* O$_7$ReSi$_2$Yb [C2]: DFT-r2SCAN formation energy relative to the convex hull 153 meV per atom, atomisation energy per atom 6.18 eV/atom, D$_{calc}$ 6.69 g/cc, formation energy with SOC -2.651 eV/atom
* HfAuGe2 [P4/nmm]: DFT-r2SCAN worst-axis ρ$_{0λ}$ 16.6 ×10⁻¹⁶ Ω m²